AM05 predicts that Fe6PtNi2 [P-3m1, #164] (remark: another spin order may be lower) has a total magnetic moment of 17.29 μB/formula unit.

r²SCAN+rVV10 gives Cd2Hf3S8 [P4332] a total magnetic moment of 0.00 μB/formula unit.

HSE12s gives D019 MoCo3 [P6_3/mmc, #194] (remark: other calculations of this phase find no net moment) a total magnetic moment of 8.85 μB/formula unit.

rMS-RPBEl predicts that CoCrAs2 [Pmn2_1, #31] has a total magnetic moment of 3.28 μB/formula unit.

DFT (r2SCAN) gives Ta2Fe3Si [P6_3/mmc, #194] a total magnetic moment of 0.00 μB/formula unit.

r²SCANh predicts that Cu2BeGeTe4 [I-4] has a total magnetic moment of 0.00 μB/formula unit.

DFT (r2SCAN) gives MgTi2Au [Pmmm, #47] a total magnetic moment of 0.00 μB/formula unit.

optB86b-vdW gives RhIr2Te6 [C2/m, #12] a total magnetic moment of 0.00 μB/formula unit.

DFT (r2SCAN) gives Li2Ga2GeS6 [Fdd2, #43] a total magnetic moment of 0.00 μB/formula unit.

r²SCAN+rVV10 gives Sc8C3OS4 [R-3m, #166] a total magnetic moment of 0.00 μB/formula unit.

DFT (r2SCAN) gives Mn4NiZnB4 [Pmm2] a total magnetic moment of 10.39 μB/formula unit.

DFT-LDA gives Ti2CBi2 [R-3m] a total magnetic moment of 0.00 μB/formula unit.

r²SCAN+U predicts that WO3 [Pm, #6] has a total magnetic moment of 0.00 μB/formula unit.

DFT (r2SCAN) predicts that YNiPt3Cu [P-6m2] has a total magnetic moment of 0.91 μB/formula unit.

optB86b-vdW predicts that NaRu11O44(BrO3) [P1, #1] has a total magnetic moment of 0.00 μB/formula unit.

r²SCAN0 predicts that thortveitite-type Sc2Ge2O7 [C2/m] has a total magnetic moment of 0.00 μB/formula unit.

DFT (PBE) gives AgAsS2 [Pc, #7] a total magnetic moment of 0.00 μB/formula unit.

r²SCAN+rVV10 predicts that Mn(SH)Br [P3m1, #156] has a total magnetic moment of 0.00 μB/formula unit.

hybrid DFT (HSE06) predicts that BeZnGe2As4 [I-4, #82] has a total magnetic moment of 0.00 μB/formula unit.

HSE06+D3 predicts that IrSbTe [P213] has a total magnetic moment of 0.00 μB/formula unit.

DFT (PBE) gives NdNiSb [P6_3/mmc, #194] (remark: 4f moments left out) a total magnetic moment of 0.00 μB/formula unit.

r²SCAN+rVV10 predicts that RbYCdTe3 [Cmcm, #63] has a total magnetic moment of 0.00 μB/formula unit.

r²SCAN+rVV10 predicts that Li3Sn4Se8 [C2/m, #12] has a total magnetic moment of 0.00 μB/formula unit.

HSEsol predicts that KGeSb [R3m, #160] has a total magnetic moment of 0.00 μB/formula unit.

DFT (r2SCAN) predicts that Sr2ZrReO6 [I4/m] has a total magnetic moment of 0.00 μB/formula unit.

vdW-DF-cx predicts that Co3Ni2Cu [C2/m, #12] (remark: another spin order may be lower) has a total magnetic moment of 5.93 μB/formula unit.

hybrid DFT (HSE06) gives orthorhombic YCrO3 a total magnetic moment of 0.00 μB/formula unit.

DFT-LDA predicts that NpN [Fm-3m, #225] (remark: another spin order may be lower) has a total magnetic moment of 2.56 μB/formula unit.

revPBE predicts that Mn2BiCl [P3m1, #156] has a total magnetic moment of 0.00 μB/formula unit.

r²SCAN+rVV10 gives Fe2VSe3 [P2_1/m, #11] a total magnetic moment of 0.00 μB/formula unit.

r²SCAN+rVV10 gives WTe2 [Pmn21] a total magnetic moment of 0.00 μB/formula unit.

DFT (r2SCAN) gives Co3Sn2 [R-3m, #166] a total magnetic moment of 4.61 μB/formula unit.